* Cd3SeTe2 (#156): PET-OMAD-S (machine-learned potential) conventional cell volume (6 atoms) 192.9 Å³, volume per atom 32.14 Å³
* lead magnesium selenide (PbMgSe2) (#123): PET-OMat-S (machine-learned potential) unit cell volume (4 atoms) 104.6 Å³, volume per atom 26.16 Å³
* AlMn2GeTe6 (#146): r²SCAN unit-cell volume (hexagonal axes) 870.9 Å³, number of formula units Z 3
* vanadium niobium selenide (VNbSe4) (#65): MACE-MPA-0 (machine-learned potential) unit cell volume (Z = 2) 271.4 Å³
* ordered KI0.5Br0.5 (#123): SevenNet-0 (machine-learned potential) cell volume V 147.0 Å³, number of atoms in the cell 4
* cubic SnCsI3: MACE-MPA-0 (machine-learned potential) volume of the unit cell (5 atoms) 248.4 Å³
* barium cobalt germanide (BaCoGe) (#67): r2SCAN+rVV10 volume of the unit cell 333.1 Å³, number of formula units Z 4, volume per atom 27.76 Å³
* Ag5InSn2 (Pmm2): PET-OMAD-S (machine-learned potential) cell volume V 154.5 Å³, number of atoms in the cell 8
* GeSi7C8 (#156): SevenNet-0 (machine-learned potential) unit cell volume 171.5 Å³, number of formula units Z 1
* copper scandium gallium oxide (Cu2ScGaO4) (#164): SevenNet-0+D3(BJ) (machine-learned potential) conventional cell volume (8 atoms) 95.34 Å³
* CaGeO4 (#19): r²SCAN unit cell volume 863.3 Å³, number of atoms in the cell 72
* Ba2Sr2Zn intermetallic (#123): PET-OMat-S (machine-learned potential) conventional cell volume 264.2 Å³, number of formula units Z 1